Simulation summary

| compound | symmetry | method | result |
|---|---|---|---|
| P2Se3 | P21/c | PBE+D3(BJ) | unit cell volume 463.0 Å³; number of formula units Z 4; volume per atom 23.15 Å³ |
| Bi2CuInO6 | P-1 | r2SCAN+rVV10 | unit cell volume 518.0 Å³; number of formula units Z 4 |
| RbScTe2 | R-3m | PBEsol | unit cell volume (hexagonal axes) 393.6 Å³; number of atoms in the cell 12 |
| VMo2CrN4 | P-3m1 | LDA | unit cell volume (8 atoms) 71.28 Å³ |
| ordered WS1.5Se0.5 | Cm | GFN1-xTB (tight binding) | unit cell volume 207.1 Å³; number of atoms in the cell 12 |
| Ga3InN4 | Amm2 | MACE-MPA-0 (machine-learned potential) | unit cell volume (16 atoms) 202.7 Å³ |
| C7H13CoN12 | P-1 | r2SCAN+rVV10 | unit cell volume 608.5 Å³; number of formula units Z 2 |
| Zn2SSe | P-4m2 | PBE | unit cell volume (4 atoms) 87.14 Å³ |
| Ge2Sb2Se2Te3 | Cm | PBEsol | unit cell volume (Z = 2) 511.9 Å³ |
| BaGaO(BO3) | Pccn | r²SCAN | unit cell volume 878.6 Å³; number of atoms in the cell 56; volume per atom 15.69 Å³ |
| SrCa2TeSe2 | Cm | r²SCAN | unit cell volume 715.6 Å³; number of atoms in the cell 24 |
| BaCu2Se2 | I4/mmm | PET-OMat-S (machine-learned potential) | unit cell volume 218.9 Å³; number of formula units Z 2 |
| Hf4CoBi2 | I4/mcm | r²SCAN | unit cell volume (28 atoms) 626.0 Å³ |
| BaBi2O6 | P-31m | r²SCAN | unit cell volume (Z = 1) 157.8 Å³; volume per atom 17.53 Å³ |
| FeAl6 | Cmcm | r²SCAN | unit cell volume 409.1 Å³; number of formula units Z 4 |
| MoRhP | P-62m | PBEsol | unit cell volume 120.4 Å³; number of formula units Z 3; volume per atom 13.38 Å³ |
| HfNbAg | P4/nmm | PBEsol | unit cell volume 110.0 Å³; number of atoms in the cell 6 |
| SiGe3S4Se4 | P1 | HSE06 | unit cell volume 314.6 Å³; number of formula units Z 1 |
| K2SrZn2S4 | C2/m | PBEsol | unit cell volume 445.9 Å³; number of formula units Z 2; volume per atom 24.77 Å³ |
| Ca6Pd2Sn | Immm | r²SCAN | unit cell volume 1042 Å³; number of formula units Z 4 |
| KSrZrNbO6 | P4/nmm | PBEsol | unit cell volume (Z = 2) 269.2 Å³; volume per atom 13.46 Å³ |
| theta-aluminum oxide | - | r²SCAN | unit cell volume 187.4 Å³; number of formula units Z 4 |
| SrMg5P4 | P-3m1 | SOGGA | unit cell volume (Z = 1) 207.9 Å³; volume per atom 20.79 Å³ |
| Ti4MnTe4 | I4/m | PBEsol | unit cell volume (Z = 2) 365.0 Å³; volume per atom 20.28 Å³ |